First-principles data

monoclinic ZrSi2O6 (No. 12)
functional: OFR2
unit cell volume: 176.3 Å³
number of atoms in the cell: 18

monoclinic TaAgLi2SeS3 (No. 9)
functional: PBEsol
volume of the unit cell (32 atoms): 836.0 Å³
volume per atom: 26.12 Å³

tetragonal lithium silver gallium sulfide LiAgGa2S4 (No. 121)
functional: PET-OMat-S+D3(BJ) (machine-learned potential)
cell volume: 322.9 Å³
number of formula units Z: 2

CaFe2O4-type La2BaO4
functional: r²SCAN+rVV10
volume of the conventional unit cell: 493.4 Å³
number of atoms in the cell: 28
volume per atom: 17.62 Å³

tetragonal HgNa2GeS4 (No. 121)
functional: vdW-DF
unit-cell volume (16 atoms): 428.2 Å³

tetragonal intermetallic PtNiCu6 (No. 123)
functional: r²SCAN-L
unit cell volume (Z = 1): 97.01 Å³

orthorhombic copper cadmium tin selenide Cu2CdSnSe4 (No. 42)
functional: PBEsol
conventional cell volume (32 atoms): 770.6 Å³
volume per atom: 24.08 Å³

CsGaSbH (P3m1)
functional: SevenNet-l3i5+D3(BJ) (machine-learned potential)
volume of the conventional unit cell (Z = 1): 110.6 Å³